DFT results

YAu2Ge2 in I4/mmm; r²SCAN; asymmetry parameter of the electric field gradient at Y: 0.00; principal component of the electric field gradient at the germanium site: 2.56 ×10²¹ V/m²; asymmetry parameter of the electric field gradient at Ge: 0.00; magnitude of e²qQ/h at the Ge site: 12.1 MHz; highest NQR transition frequency for Ge: 2.02 MHz
U2OsC2 in I4/mmm; r²SCAN; asymmetry parameter of the electric field gradient at C: 0.00
BaRhPtIn2 in P4/nmm; r²SCAN; asymmetry parameter of the electric field gradient at Ba: 0.00; principal component of the electric field gradient at the rhodium site: 5.42 ×10²¹ V/m²; asymmetry parameter of the electric field gradient at Rh: 0.00
HfPt5Zn4 in P4/mmm; r²SCAN; asymmetry parameter of the electric field gradient at Hf: 0.00
HfAuZn in P-6m2; r²SCAN; asymmetry parameter of the electric field gradient at Hf: 0.00; principal component of the electric field gradient at the zinc site: 8.46 ×10²¹ V/m²; asymmetry parameter of the electric field gradient at Zn: 0.00
HfAgAu in I4mm; r²SCAN; asymmetry parameter of the electric field gradient at Hf: 0.00; asymmetry parameter of the electric field gradient at Ag: 0.00
Li2HfPd2 in I4/mmm; r²SCAN; asymmetry parameter of the electric field gradient at Pd: 0.00; magnitude of e²qQ/h at the Pd site: 97.0 MHz; highest NQR transition frequency for Pd: 29.1 MHz
LiBaIrF6 in P312; r²SCAN; asymmetry parameter of the electric field gradient at Li: 0.00; principal component of the electric field gradient at the barium site: -13.1 ×10²¹ V/m²; asymmetry parameter of the electric field gradient at Ba: 0.00